{"formula": "B6O12TeZn4", "sg": "No. 217", "xc": "r2SCAN", "largest linear electro-optic coefficient [pm/V]": 0.28, "(n³r)_max [pm/V]": 1.87, "max. EO figure of merit n³r/εr (εr parallel to the field) [pm/V]": 0.23, "optical index n": 1.872}
{"formula": "BiIn2Zn2", "sg": "No. 127", "xc": "r2SCAN", "free-carrier plasma energy without interband screening [eV]": 6.89, "minimum principal-axis bare plasma energy ħω_p,min [eV]": 6.71, "lowest bulk plasmon energy [eV]": 11.36, "localized surface plasmon resonance quality factor −ε1/ε2 at 633 nm": 1.4, "total solar absorptance of an opaque surface [%]": 16, "visible light transmission (VLT) through a 10 nm film [%]": 13}